Calculated properties

Within r2SCAN+rVV10, La$_3$Au$_3$Sb$_4$ in I$\bar{4}$3d, #220 is found to have a rms displacement along one axis at 298 K (La) of 0.087 Å, a rms displacement along one axis at 298 K (Au) of 0.099 Å and a rms displacement along one axis at 298 K (Sb) of 0.084 Å.
Within r²SCAN, KCuGaF$_6$ in P2$_1$/c, #14 is found to have a rms displacement along one axis at 298 K (K) of 0.158 Å, a rms displacement along one axis at 298 K (Cu) of 0.099 Å, a rms displacement along one axis at 298 K (Ga) of 0.087 Å and a rms displacement along one axis at 298 K (F) of 0.124 Å.
Within r²SCAN, double perovskite Sr$_2$InReO$_6$ is found to have a rms displacement along one axis at 298 K (Sr) of 0.086 Å, a rms displacement along one axis at 298 K (In) of 0.060 Å, a rms displacement along one axis at 298 K (Re) of 0.053 Å and a rms displacement along one axis at 298 K (O) of 0.092 Å.
BaPr2ZnO5 in I4/mcm was studied in r²SCAN, where its rms displacement along one axis at 298 K (Ba) equals 0.087 Å, its rms displacement along one axis at 298 K (Pr) equals 0.066 Å, its rms displacement along one axis at 298 K (Zn) equals 0.072 Å and its rms displacement along one axis at 298 K (O) equals 0.094 Å.
Within r2SCAN+U, LaCrIrO$_6$ in P$\bar{3}$1c, #163 is found to have a rms displacement along one axis at 298 K (La) of 0.087 Å, a rms displacement along one axis at 298 K (Cr) of 0.071 Å, a rms displacement along one axis at 298 K (Ir) of 0.065 Å and a rms displacement along one axis at 298 K (O) of 0.092 Å.
Within r²SCAN, perovskite caesium cadmium fluoride is found to have a rms displacement along one axis at 298 K (Cs) of 0.117 Å, a rms displacement along one axis at 298 K (Cd) of 0.084 Å and a rms displacement along one axis at 298 K (F) of 0.133 Å.
Ba$_4$Mg(CN$_2$)$_4$F$_2$ in P2$_1$/c, #14 was studied in r²SCAN, where its rms displacement along one axis at 298 K (Ba) equals 0.098 Å, its rms displacement along one axis at 298 K (Mg) equals 0.095 Å, its rms displacement along one axis at 298 K (C) equals 0.096 Å, its rms displacement along one axis at 298 K (N) equals 0.121 Å and its rms displacement along one axis at 298 K (F) equals 0.113 Å.
cubic K2LiAlF6 in Fm-3m was studied in r²SCAN, where its rms displacement along one axis at 298 K (K) equals 0.106 Å, its rms displacement along one axis at 298 K (Li) equals 0.142 Å, its rms displacement along one axis at 298 K (Al) equals 0.082 Å and its rms displacement along one axis at 298 K (F) equals 0.105 Å.
AgAl$_5$S$_8$ in F$\bar{4}$3m, #216 was studied in r²SCAN, where its rms displacement along one axis at 298 K (Ag) equals 0.111 Å, its rms displacement along one axis at 298 K (Al) equals 0.092 Å and its rms displacement along one axis at 298 K (S) equals 0.085 Å.
Within r²SCAN, SrCuScSe2S in Cmcm is found to have a rms displacement along one axis at 298 K (Sr) of 0.103 Å, a rms displacement along one axis at 298 K (Cu) of 0.110 Å, a rms displacement along one axis at 298 K (Sc) of 0.089 Å, a rms displacement along one axis at 298 K (Se) of 0.087 Å and a rms displacement along one axis at 298 K (S) of 0.085 Å.
Within r2SCAN+rVV10, Rb$_2$(OH)Br in P2$_1$/m, #11 is found to have a rms displacement along one axis at 298 K (Rb) of 0.163 Å, a rms displacement along one axis at 298 K (O) of 0.166 Å, a rms displacement along one axis at 298 K (H) of 0.229 Å and a rms displacement along one axis at 298 K (Br) of 0.167 Å.
Gd2GeB2O8 in Pbcn was studied in r²SCAN, where its rms displacement along one axis at 298 K (Gd) equals 0.067 Å, its rms displacement along one axis at 298 K (Ge) equals 0.063 Å, its rms displacement along one axis at 298 K (B) equals 0.065 Å and its rms displacement along one axis at 298 K (O) equals 0.077 Å.